Computed values

| formula | symmetry | functional | remark | B/G ratio | speed of longitudinal sound waves [km s⁻¹] | shear wave velocity [km s⁻¹] | average sound speed v_avg [km s⁻¹] | θ_D [K] | theoretical minimum κ_L [W/mK] |
|---|---|---|---|---|---|---|---|---|---|
| Sn4Te3S | R-3m | r²SCAN+rVV10 | - | 1.59 | 3.82 | 2.23 | 2.48 | 238 | 0.48 |
| Ba7Bi3O2 | I4/mmm | r²SCAN+rVV10 | metallic, and in good metals electrons carry most of the heat | 1.98 | 3.14 | 1.72 | 1.92 | 175 | 0.34 |
| Hf3TaC4 | R-3m | r²SCAN | metallic, and in good metals electrons carry most of the heat | 1.27 | 6.49 | 4.02 | 4.44 | 575 | 1.5 |
| LaInTeO6 | P312 | r²SCAN | - | 2.52 | 5.79 | 2.95 | 3.30 | 404 | 1.1 |
| La3Ag2Si4 | C2/m | r²SCAN | metallic, and in good metals electrons carry most of the heat | 1.67 | 5.05 | 2.92 | 3.24 | 339 | 0.75 |
| ErNbO4 | C2/c | r²SCAN | - | 2.43 | 5.78 | 2.98 | 3.33 | 434 | 1.2 |
| Ca3Pt4Zn4 | Immm | r²SCAN | metallic, and in good metals electrons carry most of the heat | 3.07 | 3.86 | 1.84 | 2.07 | 231 | 0.59 |
| MgNiGe2O6 | C2/c | r²SCAN+U | - | 2.33 | 6.45 | 3.37 | 3.77 | 494 | 1.4 |